Calculated properties

1. trigonal Co2AuCuSn4 [P-3m1]: r2SCAN+rVV10 cell volume V (Z = 1) 145.4 Å³
2. Ba2PbWO6 [R-3]: HSEsol unit cell volume (hexagonal axes) 469.5 Å³, number of formula units Z 3
3. orthorhombic lithium cyanide (LiCN) [Pmmn]: PBEsol unit cell volume 68.52 Å³, number of formula units Z 2
4. MoGeSi [I4mm]: SevenNet-0 (machine-learned potential) cell volume V (6 atoms) 86.62 Å³
5. trigonal PtIrNi2Si2 [P3m1]: r2SCAN unit cell volume 79.17 Å³, number of atoms in the cell 6
6. Cs2KYCl6 [Fm-3m]: optB88-vdW unit-cell volume 1364 Å³, number of atoms in the cell 40
7. hexagonal LaPtSb [P6_3/mmc]: SevenNet-0 (machine-learned potential) unit cell volume 155.7 Å³, number of atoms in the cell 6, volume per atom 25.95 Å³
8. orthorhombic Zr3InN [Cmcm]: r2SCAN cell volume 370.8 Å³, number of formula units Z 4
9. rhombohedral Cu4SnP10 [R3m]: r2SCAN unit cell volume (hexagonal axes, Z = 3) 814.5 Å³, volume per atom 18.10 Å³
10. orthorhombic ordered Mg0.5Hg0.25Zn0.25Te0.5S0.5 [Fmm2]: MACE-MPA-0 (machine-learned potential) volume of the conventional unit cell 916.2 Å³, number of atoms in the cell 32, volume per atom 28.63 Å³
11. CaO [F-43m]: PBEsol unit cell volume 139.0 Å³, number of formula units Z 4
12. GaAlS2Se [Cm]: HSE06 unit-cell volume 233.9 Å³, number of formula units Z 2